According to r²SCAN+rVV10, Sr₂Ni₃ intermetallic in Cmce, no. 64 has a unit cell volume (Z = 4) of 393.9 Å³. According to HSE06 hybrid DFT, GaAl3O6 in Cm has a unit-cell volume of 193.6 Å³ and a number of formula units Z of 2. According to r²SCAN+rVV10, K₂AgSbCl₈ in P1̄, no. 2 has a volume of the conventional unit cell of 329.6 Å³ and a number of formula units Z of 1. According to r²SCAN+D3(BJ), gallium aluminum nitride (Ga₃AlN₄) in Pm, no. 6 has a unit cell volume of 88.25 Å³, a number of formula units Z of 1 and a volume per atom of 11.03 Å³. At the r²SCAN+rVV10 level, potassium strontium chloride (KSrCl₃) in R3̄, no. 148 shows a cell volume V (hexagonal axes) of 988.5 Å³, a number of formula units Z of 6 and a volume per atom of 32.95 Å³. At the r2SCAN meta-GGA level, La4Sn2O in I4/mmm shows a cell volume V of 420.7 Å³ and a number of formula units Z of 2. According to DFT (PBEsol), manganese silver nitride (Mn₃AgN) in P4̄m2, no. 115 has a volume of the unit cell (Z = 1) of 57.92 Å³. At the DFT (PBEsol) level, cobalt telluride (CoTe) in P6₃/mmc, no. 194 shows a unit cell volume (Z = 2) of 66.86 Å³.